Calculated properties

[PBEsol] Ni8Pd (space group I4/mmm): current-weighted carrier mean free path ℓ (300 K) = 63 nm, current spin polarization (majority spin positive) = 78 %